First-principles data

[r²SCANh] O26 Si4 Sr3 Ta6 in P6̄2m (remark: without LO-TO splitting): top optical phonon = 1173 cm⁻¹
[r2SCAN] Co1 Cu1 Ni2 in P4/mmm, manganese atom occupying a copper lattice site, substituted fraction x = 1/8: substitution energy = -0.65 eV
[r²SCAN+rVV10] Cl6 Fr1 Tl5 in C2/m: field gradient Vzz (Fr) = -8.69 ×10²¹ V/m², field gradient's asymmetry (Fr) = 0.42
[r2SCAN] B1 Ba1 Pd4 in P6/mmm: bulk modulus = 116 GPa
[r2SCAN] Co1 Zn5 in R32: lowest optical phonon at the zone centre (negative if imaginary) = 109.8 cm⁻¹
[HSE06 + spin-orbit coupling] H3 I1 Li1 N1 in Cmc2₁, p-type transport: Seebeck coefficient at 900 K (doping 1e+18 per cm³) = 761 μV/K, Seebeck coefficient at 900 K (doping 1e+19 per cm³) = 562 μV/K, Seebeck coefficient at 900 K (doping 1e+20 per cm³) = 365 μV/K, Seebeck coefficient at 900 K (doping 1e+21 per cm³) = 178 μV/K
[r²SCAN+U] Be1 Cr1 K1 O3 in P2₁/m: electron density of states mass = 6.6 m_e, effective density of conduction states at 300 K = 4.2e+20 per cm³, distance to the next conduction band of its spin = 0.15 eV, hole mass = 7.1 m_e, hole density of states mass = 6.2 m_e, effective density of valence states at 300 K = 3.9e+20 per cm³
[r2SCAN] B4 Ni1 Zr1 in Pbam: wavelength (dip in reflectance) = 450 nm, reflectance (dip in reflectance) = 39 %
[r²SCAN+U] CsCoO2 in Cmce: density = 4.80 g/cm³, energy above competing phases = -23 meV/atom
[HSE06] CaBiFeO5 in P21/c: sizes of the largest moments within atomic spheres (Fe) = 3.87 μB, sizes of the largest moments within atomic spheres (O) = 0.17 μB
[r2SCAN] Cu2 La1 Zn5 in Immm: electrons per atom (filled shells, Zn 3d) = 10, band centre from the Fermi level (filled shells, Zn 3d) = -7.35 eV
[PBEsol] In2 S1 Se1 in R3m: volume = 24.2 Å³ per atom
[r2SCAN] sinoite (Si₂N₂O): lowest optical phonon at the zone centre (negative if imaginary) = 184.9 cm⁻¹, mean lattice thermal conductivity at 300 K = 92.40 W/(m K), mean lattice thermal conductivity at 300 K with a single isotope of each element = 94.00 W/(m K)
[rVV10] Fe2 Sb3 in R3̄c, biaxially strained by -1.5% in the (0001) plane: density of states within about 0.2 eV of the Fermi level = 0.774 states/eV per atom, spin polarisation near the Fermi level = -12.67 %, largest spin moment on one atom = 0.756 μB
[r²SCAN+rVV10] C₁₄H₁₀Co₂O₁₀ in P1̄: mean Bader charge (Co) = 0.66 e, mean Bader charge (H) = 0.08 e, mean Bader charge (C) = 0.70 e, mean Bader charge (O) = -1.19 e
[r2SCAN] marcasite-type OsP2 in Pnnm: gap slope with pressure = 6.5 meV/GPa, computed gap slope with log volume = -1.43 eV, hydrostatic bulk modulus = 220 GPa
[r2SCAN] Ni9 W1 Zn2 in P4/mmm: computed band gap = 0.00 eV
[r2SCAN] NaNbS2 in P63/mmc, (10-10) surface, ending in half a plane of NaNb over S: outer atoms move out from slab middle (Na) = -0.03 Å, outer atoms move out from slab middle (Nb) = -0.28 Å
[r²SCAN + spin-orbit coupling] Hf1 S2 in R3̄m (remark: The undoped crystal's own electrons and holes change the coefficient by 10 μV/K or more up to 10¹⁸ per cm³ at 900 K, and the second set's often at heavier doping and lower temperature too. Those values hang on the gap, and on giving electrons and holes the same relaxation time. r2SCAN usually makes a gap too narrow. HSE06 gives these bands a gap of 1.75 eV): undoped Seebeck coefficient (a, 600 K) = -653 μV/K, undoped Seebeck coefficient (a, 900 K) = -399 μV/K, undoped Seebeck coefficient (c, 600 K) = 339 μV/K, undoped Seebeck coefficient (c, 900 K) = 208 μV/K
[r2SCAN] Mg4WRh5 in P4/mmm: width of hyperbolic range = 0.00 eV, mean interband ε2 from 800 to 2500 nm = 36
[DSH] La2 Se3 in P3̄m1: computed band gap = 2.88 eV [expt.: La2 Se3 (I-43d): band gap 2.3 eV]
[r2SCAN] AgAuIn2Te4 in Fmm2: mean electronic relative permittivity = 7.745, long-wavelength refractive index (mean over directions) = 2.783
[r2SCAN] Au1 Cu1 Sb1 in P4/nmm: colour CIELAB (L*) = 86, colour CIELAB (a*) = 0.00, colour CIELAB (b*) = 2, colour CIELAB (C*) = 2
[r²SCAN+rVV10] Mg2 O6 P1 Y1 in P1̄: volume = 11.2 Å³ per atom